First-principles data

Crystal & Symmetry & Method & Result & experiment \\
\hline
Ga4Sb3As & P-43m & DFT-r2SCAN & Eg (r2SCAN, no SOC) 0.15 eV & GaAs0.25Sb0.75 (alloy, F-43m): band gap 0.68 eV (polycrystal, 300 K, optical) \\
CaMgSeS & Amm2 & revTPSS & heat of formation -1.72 eV/atom & - \\
CaEuCl4 & Cmmm & r2SCAN+rVV10 & valence-band effective DOS at 300 K 2.3e+21 cm^-3; E(VB) − E(VB−1) in the spin channel of the valence-band maximum 0.00 eV & - \\
BeGeCl4 & Cmcm & r2SCAN+rVV10 & electron mass parallel to the a-axis 0.29 mₑ; me* along c 1.7 mₑ; effective electron mass in the b direction 8.2 mₑ & - \\